{"formula": "Hf2Co4Ga3", "sg": "C2/m", "xc": "PBEsol+DMFT", "electronic heat capacity coefficient γ [mJ/(mol K²)]": 39.978}
{"formula": "Co5Ga3", "sg": "Cmmm", "xc": "PBEsol+DMFT", "electronic heat capacity coefficient γ [mJ/(mol K²)]": 143.12}
{"formula": "Sc2Pd2Si", "sg": "C2/c", "xc": "r²SCAN", "energy above hull [meV/atom]": 51, "cohesive energy [eV/atom]": 5.10, "states at Fermi level [per eV per atom]": 0.46, "unenhanced Sommerfeld coefficient [mJ/(mol K²)]": 5.45, "density [g/cm³]": 6.35}
{"formula": "SrAl2SiO3N2", "sg": "P212121", "xc": "r²SCAN", "vibrational entropy (50 K) [J/(mol K)]": 9.0, "vibrational entropy (100 K) [J/(mol K)]": 33.3, "vibrational entropy (200 K) [J/(mol K)]": 89.1, "vibrational entropy (298 K) [J/(mol K)]": 140.4, "vibrational entropy (600 K) [J/(mol K)]": 261.9, "vibrational entropy (1000 K) [J/(mol K)]": 367.2}
{"formula": "Y5Mn2Te2", "sg": "Cmcm", "xc": "r2SCAN+rVV10", "energy above hull [meV/atom]": 15, "cohesive energy [eV/atom]": 4.47, "states at Fermi level [per eV per atom]": 0.51, "unenhanced Sommerfeld coefficient [mJ/(mol K²)]": 10.89, "density [g/cm³]": 5.67, "formation energy with spin-orbit coupling [eV/atom]": -0.726}
{"formula": "ZnAlCrO4", "sg": "Imma", "xc": "r2SCAN+U", "vibrational entropy (50 K) [J/(mol K)]": 2.8, "vibrational entropy (100 K) [J/(mol K)]": 16.1, "vibrational entropy (200 K) [J/(mol K)]": 56.7, "vibrational entropy (298 K) [J/(mol K)]": 98.7, "vibrational entropy (600 K) [J/(mol K)]": 198.1, "vibrational entropy (1000 K) [J/(mol K)]": 282.1}
{"formula": "LaMo2Si2C", "sg": "P4/mmm", "xc": "r²SCAN", "lowest optical phonon at the zone centre (negative if imaginary) [cm⁻¹]": 125.7, "mean linear thermal expansion coefficient at 300 K [10⁻⁶/K]": 8.047, "mean Grüneisen parameter at 300 K": 1.890, "heat capacity at constant pressure at 300 K [J/(mol K)]": 132.24, "entropy at 298.15 K [J/(mol K)]": 149.58}
{"formula": "K2Np2TiS6", "sg": "C2/m", "xc": "r2SCAN+rVV10", "energy above hull [meV/atom]": 53, "cohesive energy [eV/atom]": 4.98, "states at Fermi level [per eV per atom]": 0.10, "unenhanced Sommerfeld coefficient [mJ/(mol K²)]": 2.5, "density [g/cm³]": 4.52, "formation energy with spin-orbit coupling [eV/atom]": -1.756}